DFT results

DFT (PBEsol) gives PbCd2Te3 in Imm2 a unit cell volume of 452.1 Å³ and a number of formula units Z of 2. DFT (PBEsol) predicts that In (indium) in C2/m has a unit cell volume of 51.51 Å³ and a number of atoms in the cell of 2. DFT (PBEsol) predicts that Cr4InAlC2 in P-6m2 has a unit cell volume (8 atoms) of 91.74 Å³. HSEsol predicts that K2MgSiS4 in I-4 has a unit cell volume (16 atoms) of 401.1 Å³. DFT (PBEsol) gives Mg3Y in Pm-3m a unit cell volume of 99.11 Å³, a number of atoms in the cell of 4 and a volume per atom of 24.78 Å³. GAM gives Co2NiSn in P4/mmm a unit cell volume (4 atoms) of 52.99 Å³ and a volume per atom of 13.25 Å³. DFT (r2SCAN) gives Sn3CdSSe3 in R3m a unit cell volume (hexagonal axes, 24 atoms) of 621.7 Å³ and a volume per atom of 25.91 Å³. DFT (PBEsol) gives ZrTiPd2Cu2Al2 in P-4m2 a unit cell volume (8 atoms) of 118.7 Å³. DFT (PBEsol) predicts that Zr4Si3Ge in P2/m has a unit cell volume of 143.4 Å³ and a number of formula units Z of 1. DFT (r2SCAN) predicts that Na4Sc3NpS8 in R-3m has a unit cell volume (hexagonal axes, Z = 3) of 1013 Å³. hybrid DFT (HSE06) predicts that PbZnCd2SSe3 in Pm has a unit cell volume of 226.0 Å³ and a number of formula units Z of 1. DFT (PBEsol) predicts that Ag2CeYSe4 in C2/m has a unit cell volume of 375.3 Å³ and a number of atoms in the cell of 16. DFT (PBEsol) gives W2Mo in Fmmm a unit cell volume (Z = 4) of 186.8 Å³. DFT (r2SCAN) gives SnPbS2 in P4/mmm a unit cell volume (Z = 1) of 102.6 Å³. DFT (r2SCAN) gives Ca2GeAl in Cmcm a unit cell volume (16 atoms) of 379.3 Å³. DFT (r2SCAN) gives CuMnF6 in P-1 a unit cell volume of 91.52 Å³, a number of atoms in the cell of 8 and a volume per atom of 11.44 Å³. DFT (PBE) gives Lu2WRu3 in P-3m1 a unit cell volume (Z = 1) of 102.7 Å³. DFT (r2SCAN) predicts that CsMgRhF6 in Imma has a unit cell volume (36 atoms) of 556.6 Å³. DFT (PBEsol) predicts that TiPtGe in P4/nmm has a unit cell volume of 109.0 Å³ and a number of formula units Z of 2. DFT (r2SCAN) gives BeTe in Fm-3m a unit cell volume (8 atoms) of 154.8 Å³. DFT (r2SCAN) predicts that MgInO2 in I4/mmm has a unit cell volume of 2245 Å³ and a number of formula units Z of 40. hybrid DFT (HSE06) predicts that MnCo2Ir2ZnGa2 in P4mm (remark: doubtful) has a unit cell volume of 106.0 Å³ and a number of formula units Z of 1. DFT (r2SCAN) predicts that NiCm6Si2S14 in P3 has a unit cell volume of 495.7 Å³ and a number of atoms in the cell of 23. r2SCAN+rVV10 gives Cs6TlPb5Br18 in P-1 a unit cell volume (60 atoms) of 2342 Å³. DFT (PBE) predicts that α-Sn in Fd-3m has a unit cell volume of 294.9 Å³ and a number of atoms in the cell of 8. DFT (r2SCAN) gives YBe13 in Fm-3c a unit cell volume (112 atoms) of 1058 Å³. DFT (PBEsol) predicts that Co4Ni3Al in P2/m has a unit cell volume of 85.26 Å³, a number of atoms in the cell of 8 and a volume per atom of 10.66 Å³. DFT (r2SCAN) predicts that Sc6CoNi5 in Cmmm has a unit cell volume (Z = 2) of 374.9 Å³. MACE-MPA-0 (machine-learned potential) gives A15 V3Co a unit cell volume (8 atoms) of 98.93 Å³. hybrid DFT (HSE06) gives ScRhNiCd in F-43m a unit cell volume of 251.4 Å³, a number of atoms in the cell of 16 and a volume per atom of 15.71 Å³. r2SCAN-L gives CaO (quicklime) in F-43m a unit cell volume (Z = 4) of 141.6 Å³ and a volume per atom of 17.70 Å³. DFT (PBEsol) predicts that BiInO3 (bismuth indate) in Pnma has a unit cell volume (Z = 4) of 273.3 Å³.